Calculated properties

Formula; Symmetry; Theory; Result
TaSi; Cmmm, no. 65; GGA-PBEsol; "volume of the unit cell 61.57 Å³; number of atoms in the cell 4"
TiRh2Cu; P4/mmm; HSE06 hybrid DFT; "unit cell volume (4 atoms) 53.53 Å³; volume per atom 13.38 Å³"
IrBiTe; Pmn21, no. 31; vdW-DF2; "unit cell volume 167.9 Å³; number of atoms in the cell 6"
Ba4Sb5Br2; I4/mmm, no. 139; optB86b-vdW; "cell volume V 766.0 Å³; number of formula units Z 2"